Calculations on SnSe2 (tin(IV) selenide) (space group I-42d) with r2SCAN+rVV10 yield a conventional cell volume (12 atoms) of 365.6 Å³.
With AM05, we obtain for Ag3AuSn4Sb4 (space group P-43m) a unit cell volume of 305.5 Å³, a number of atoms in the cell of 12 and a volume per atom of 25.46 Å³.
With DFT (r2SCAN), we obtain for TaVC2 (tantalum vanadium carbide) (space group P-6m2) a volume of the unit cell (Z = 1) of 47.63 Å³ and a volume per atom of 11.91 Å³.
With DFT-PBEsol, we obtain for intermetallic LaAu (space group Cmcm) a volume of the unit cell of 212.5 Å³ and a number of atoms in the cell of 8.
Calculations on HfCuSi (hafnium copper silicide) (space group Pnma) with DFT (r2SCAN) yield a unit cell volume of 179.8 Å³ and a number of formula units Z of 4.
Calculations on intermetallic Ta2Ga (space group I4/mmm) with DFT-PBEsol yield a cell volume V (Z = 2) of 100.3 Å³ and a volume per atom of 16.71 Å³.
Calculations on GeN4Si2 (space group R3m) with GFN1-xTB (tight binding) yield a unit cell volume (hexagonal axes, 42 atoms) of 396.8 Å³.
With GFN1-xTB (tight binding), we obtain for Ge3Si2 (space group R-3m) a cell volume (hexagonal axes) of 702.3 Å³, a number of formula units Z of 6 and a volume per atom of 23.41 Å³.
Calculations on IrSb (space group P63/mmc) with DFT-PBEsol yield a cell volume of 77.20 Å³ and a number of formula units Z of 2.
With DFT (r2SCAN), we obtain for CeTi2O6 (cerium titanium oxide) (space group P-31m) a volume of the unit cell of 109.1 Å³ and a number of atoms in the cell of 9.
With HISS, we obtain for ZrNbVN3 (zirconium niobium vanadium nitride) (space group P6_322) a volume of the unit cell of 130.6 Å³ and a number of atoms in the cell of 12.
With DFT (r2SCAN), we obtain for Hf2CuGe4 (hafnium copper germanide) (space group Cmcm) a volume of the conventional unit cell (Z = 4) of 471.0 Å³ and a volume per atom of 16.82 Å³.
Calculations on As3Ga5Sb2 (space group R3m) with DFT-PBE yield a unit cell volume (hexagonal axes) of 786.6 Å³ and a number of formula units Z of 3.
Calculations on Ru2P (diruthenium phosphide) (space group Pnma) with DFT (r2SCAN) yield a volume of the unit cell (12 atoms) of 157.7 Å³.
Calculations on TlYI4 (thallium yttrium iodide) (space group P-1) with DFT (r2SCAN) yield a unit cell volume (12 atoms) of 530.9 Å³ and a volume per atom of 44.24 Å³.
Calculations on C15 Co2Zr (space group Fd-3m) with DFT (LDA) yield a cell volume (24 atoms) of 306.1 Å³ and a volume per atom of 12.75 Å³.
Calculations on intermetallic MgSn5 (space group P-62m) with DFT-PBEsol yield a conventional cell volume (Z = 1) of 151.9 Å³.
Calculations on SrCuSn2Ge (strontium copper tin germanide) (space group I4mm) with r2SCAN+rVV10 yield a volume of the unit cell of 233.7 Å³, a number of atoms in the cell of 10 and a volume per atom of 23.37 Å³.
Calculations on C8Ga3InSbTa12 (space group P3m1) with DFT (r2SCAN) yield a volume of the unit cell of 348.2 Å³ and a number of formula units Z of 1.
Calculations on YNiAl5 (space group P4/mmm) with MACE-MPA-0 (machine-learned potential) yield a unit cell volume of 120.9 Å³, a number of formula units Z of 1 and a volume per atom of 17.27 Å³.
With DFT (r2SCAN), we obtain for Sr12Au5N2 (space group C2/m) a volume of the unit cell of 1283 Å³ and a number of formula units Z of 2.
With DFT (r2SCAN), we obtain for BaCu2InSSe3 (space group Cm) a cell volume V (Z = 2) of 394.1 Å³.
With DFT-PBEsol, we obtain for intermetallic Ag6Cu2Zn (space group Fmmm) a unit cell volume of 545.2 Å³ and a number of formula units Z of 4.
With DFT (r2SCAN), we obtain for ordered Cs0.5K1.5AuBi (space group Pm) a cell volume (8 atoms) of 303.5 Å³ and a volume per atom of 37.94 Å³.